{"formula": "Zr2PtGa", "sg": "#11", "xc": "r2SCAN meta-GGA", "number of 4d electrons per zirconium atom in filled states": 2.9, "occupied Zr 4d band centre relative to EF [eV]": -2.20, "number of 5d electrons per platinum atom in filled states": 8.7, "occupied Pt 5d band centre relative to EF [eV]": -4.24, "number of 4s electrons per gallium atom in filled states": 1.2, "occupied Ga 4s band centre relative to EF [eV]": -6.67}
{"formula": "HgCN2 (mercuric cyanamide)", "sg": "#14", "xc": "r2SCAN+rVV10", "number of 5d electrons per mercury atom in filled states": 9.8, "band center ε_5d − E_VBM of occupied Hg states [eV]": -6.10, "number of 2p electrons per carbon atom in filled states": 2.0, "band center ε_2p − E_VBM of occupied C states [eV]": -4.92, "number of 2p electrons per nitrogen atom in filled states": 4.0, "band center ε_2p − E_VBM of occupied N states [eV]": -4.04}
{"formula": "Ni9CuSb2", "sg": "P4/mmm", "xc": "r2SCAN meta-GGA", "number of 3d electrons per nickel atom in filled states": 8.9, "occupied Ni 3d band centre relative to EF [eV]": -1.93, "number of 3d electrons per copper atom in filled states": 9.7, "occupied Cu 3d band centre relative to EF [eV]": -2.80, "number of 5s electrons per antimony atom in filled states": 1.6, "occupied Sb 5s band centre relative to EF [eV]": -10.93}
{"formula": "AlSb (aluminium antimonide)", "sg": "#216", "xc": "r2SCAN+rVV10", "number of 3p electrons per aluminum atom in filled states": 1.9, "number of 5s electrons per antimony atom in filled states": 1.4, "band center ε_5s − E_VBM of occupied Sb states [eV]": -9.44, "number of 5p electrons per antimony atom in filled states": 3.6, "band center ε_5p − E_VBM of occupied Sb states [eV]": -2.56}
{"formula": "SrBiCuOSe2", "sg": "P21/m", "xc": "r2SCAN meta-GGA", "number of 2p electrons per oxygen atom in filled states": 5.1, "band center ε_2p − E_VBM of occupied O states [eV]": -3.42, "number of 4p electrons per selenium atom in filled states": 4.9, "band center ε_4p − E_VBM of occupied Se states [eV]": -2.93}
{"formula": "Sc2Cr4Al3C3", "sg": "C2/c", "xc": "r2SCAN meta-GGA", "number of 2p electrons per carbon atom in filled states": 3.3, "occupied C 2p band centre relative to EF [eV]": -4.04}
{"formula": "ZrSn2Br8", "sg": "#12", "xc": "r2SCAN+rVV10", "number of 4d electrons per zirconium atom in filled states": 2.5, "number of 5s electrons per tin atom in filled states": 1.9, "band center ε_5s − E_VBM of occupied Sn states [eV]": -4.71, "number of 5p electrons per tin atom in filled states": 1.4, "number of 4p electrons per bromine atom in filled states": 5.3, "band center ε_4p − E_VBM of occupied Br states [eV]": -1.88}
{"formula": "Yb3Cu4Si4", "sg": "#71", "xc": "r2SCAN meta-GGA", "number of 5d electrons per ytterbium atom in filled states": 2.3, "occupied Yb 5d band centre relative to EF [eV]": -3.54, "number of 4f electrons per ytterbium atom in filled states": 13.5, "occupied Yb 4f band centre relative to EF [eV]": -0.85, "number of 3d electrons per copper atom in filled states": 9.7, "occupied Cu 3d band centre relative to EF [eV]": -3.34}